Calculated properties

Q: What does optB88-vdW give for gallium phosphide (P6̄m2)?
A: The unit cell volume (2 atoms) is 36.84 Å³ and the volume per atom is 18.42 Å³.

Task: estimate the r2SCAN meta-GGA result for Ga₃AlSbAs₃ (P3m1).
Answer: unit cell volume 194.2 Å³, number of atoms in the cell 8 and volume per atom 24.27 Å³

Task: estimate the DFT (PBEsol) result for ScBN₂ (Amm2).
Answer: unit cell volume (32 atoms) 309.0 Å³ and volume per atom 9.656 Å³

Q: What does PET-OMat-S (machine-learned potential) give for Hf₂Pt₃ (I4/mmm)?
A: The unit cell volume (10 atoms) is 178.5 Å³.

Task: estimate the r2SCAN meta-GGA result for CeHf₂N₄ (Pnma).
Answer: unit cell volume (28 atoms) 357.8 Å³

Q: What does PET-OMat-S+D3(BJ) (machine-learned potential) give for Sr₂TeBrCl (P3m1)?
A: The unit cell volume is 166.5 Å³ and the number of atoms in the cell is 5.

Task: estimate the PET-OMAD-S (machine-learned potential) result for orthorhombic BaF2 (Pnma).
Answer: unit cell volume (Z = 4) 211.0 Å³

Task: estimate the r2SCAN meta-GGA result for PtAuPb2 (Pmma).
Answer: unit cell volume 188.7 Å³ and number of atoms in the cell 8

Task: estimate the r2SCAN meta-GGA result for KCaTa₂O₆ (Cmmm).
Answer: unit cell volume 253.9 Å³ and number of atoms in the cell 20

Task: estimate the PET-MAD-S 1.6 (machine-learned potential) result for BaAg2SnSe4 (I-42m).
Answer: unit cell volume 454.4 Å³ and number of formula units Z 2

Q: What does PET-OMat-S (machine-learned potential) give for Pt3In (I4/mmm)?
A: The unit cell volume (Z = 2) is 133.7 Å³.

Task: estimate the r2SCAN+D4 result for GeNCl (Pmmn).
Answer: unit cell volume (6 atoms) 95.88 Å³

Q: What does DFT (PBEsol) give for BaCu₂Se₂ (P3̄m1)?
A: The unit cell volume (5 atoms) is 108.8 Å³ and the volume per atom is 21.75 Å³.

Q: What does r2SCAN meta-GGA give for yttrium dialuminide (P6₃/mmc)?
A: The unit cell volume is 242.6 Å³ and the number of formula units Z is 4.

Task: estimate the HSE06 hybrid DFT result for CaRh₃InGe (P6̄m2).
Answer: unit cell volume (Z = 1) 111.0 Å³

Task: estimate the HSE06 hybrid DFT result for Li₂ZrCoCu₂Al₃ (Amm2).
Answer: unit cell volume (Z = 2) 264.3 Å³ and volume per atom 14.68 Å³

Q: What does DFT (PBEsol) give for SrP3 (C2/m)?
A: The unit cell volume (16 atoms) is 338.4 Å³.

Task: estimate the HSE06 hybrid DFT result for MgCd4SeTe4 (Imm2).
Answer: unit cell volume 670.4 Å³ and number of atoms in the cell 20

Q: What does PET-MAD-S 1.6 (machine-learned potential) give for W2V3C5 (I-4m2)?
A: The unit cell volume is 240.2 Å³ and the number of formula units Z is 2.

Q: What does r2SCAN meta-GGA give for Sc₂InB₃ (R3̄m)?
A: The unit cell volume (hexagonal axes) is 499.3 Å³ and the number of formula units Z is 6.

Q: What does DFT (PBEsol) give for Sn₂Sb₂Se₂Te₃ (Cm)?
A: The unit cell volume (18 atoms) is 550.3 Å³ and the volume per atom is 30.57 Å³.

Task: estimate the DFT (PBEsol) result for D022 VNi₃ (I4/mmm).
Answer: unit cell volume (Z = 2) 86.09 Å³

Task: estimate the DFT (PBEsol) result for Na2MnF4 (I4/mmm).
Answer: unit cell volume (Z = 2) 199.8 Å³

Task: estimate the r2SCAN+rVV10 result for Cs₆PtSeI₂ (P2₁/m).
Answer: unit cell volume (20 atoms) 936.4 Å³ and volume per atom 46.82 Å³